Formula; Space group; Case; Theory; RPBE ΔE_ads(*O) [eV]
Pu2Ni2In; P4/mbm; (0 0 1) face, slab: large; RPBE; -2.14